First-principles data

tetragonal YScInN3 (space group I4mm) was studied in DFT-PBEsol, where its conventional cell volume (Z = 2) equals 153.2 Å³. cubic Ti2OsRh (space group Fm-3m) was studied in DFT-PBEsol, where its conventional cell volume equals 230.2 Å³, its number of formula units Z equals 4 and its volume per atom equals 14.39 Å³. Within DFT-r2SCAN, Ni3P (space group I-4) is found to have a conventional cell volume of 340.2 Å³ and a number of atoms in the cell of 32. rhombohedral germanium carbide (space group R-3m) was studied in GFN1-xTB (tight binding), where its conventional cell volume (hexagonal axes, Z = 6) equals 155.0 Å³ and its volume per atom equals 12.92 Å³. Within DFT-r2SCAN, monoclinic Ca2PdGa3 (space group Cm) is found to have a conventional cell volume (12 atoms) of 248.0 Å³ and a volume per atom of 20.67 Å³. Within r2SCAN+rVV10, LaSbTe3 (space group Cmcm) is found to have a conventional cell volume (20 atoms) of 666.4 Å³ and a volume per atom of 33.32 Å³. Within DFT-r2SCAN, rhombohedral elemental bismuth is found to have a conventional cell volume (hexagonal axes, 6 atoms) of 221.1 Å³. Within rigid-ion Morse (force field), tetragonal ordered Mg0.75Zn0.25O (space group P4/nmm) is found to have a conventional cell volume (16 atoms) of 150.6 Å³. Within BEEF-vdW, 18R-SnSe2 (space group R-3m) is found to have a conventional cell volume (hexagonal axes) of 801.2 Å³ and a number of formula units Z of 9. WC-type vanadium(III) nitride (space group P-6m2) was studied in OFR2, where its conventional cell volume (2 atoms) equals 16.92 Å³ and its volume per atom equals 8.461 Å³. Within r2SCAN+U, monoclinic La2MgNiO5 (space group P2_1/m) is found to have a conventional cell volume (Z = 8) of 966.2 Å³. monoclinic VP5O15 (space group P2_1/m) was studied in r2SCAN+rVV10, where its conventional cell volume (Z = 2) equals 571.2 Å³. BaLaRuGeO (space group P4/nmm) was studied in DFT-r2SCAN, where its conventional cell volume equals 223.0 Å³ and its number of formula units Z equals 2. Within DFT-r2SCAN, cubic CeTh3O8 (space group Pm-3m) is found to have a conventional cell volume (12 atoms) of 172.2 Å³. rhombohedral Al8P4Sb3As (space group R3m) was studied in DFT-PBEsol, where its conventional cell volume (hexagonal axes) equals 1146 Å³, its number of formula units Z equals 3 and its volume per atom equals 23.86 Å³. RaCl2 (space group Fm-3m) was studied in r2SCAN+rVV10, where its conventional cell volume equals 417.8 Å³, its number of formula units Z equals 4 and its volume per atom equals 34.82 Å³. Within GFN1-xTB (tight binding), orthorhombic GaAl2P3 (space group Immm) is found to have a conventional cell volume (12 atoms) of 212.2 Å³. Within DFT-r2SCAN, maximum microcline (KAlSi3O8) is found to have a conventional cell volume of 364.3 Å³, a number of atoms in the cell of 26 and a volume per atom of 14.01 Å³. Within DFT-PBEsol, rhombohedral HfNb4C2N3 (space group R3m) is found to have a conventional cell volume (hexagonal axes, 30 atoms) of 327.3 Å³ and a volume per atom of 10.91 Å³. Within DFT-r2SCAN, Y4CoSi2 (space group Cm) is found to have a conventional cell volume of 657.7 Å³ and a number of formula units Z of 4. Within DFT-r2SCAN, orthorhombic Ta2W6NbMo (space group Amm2) is found to have a conventional cell volume (20 atoms) of 327.8 Å³. cubic ZrIr (space group Pm-3m) was studied in DFT (LDA), where its conventional cell volume equals 34.22 Å³ and its number of formula units Z equals 1. Within DFT-r2SCAN, hexagonal SrCuGe (space group P6_3/mmc) is found to have a conventional cell volume of 140.1 Å³ and a number of atoms in the cell of 6. monoclinic K2Mn2US6 (space group C2/m) was studied in DFT-r2SCAN, where its conventional cell volume (22 atoms) equals 546.5 Å³.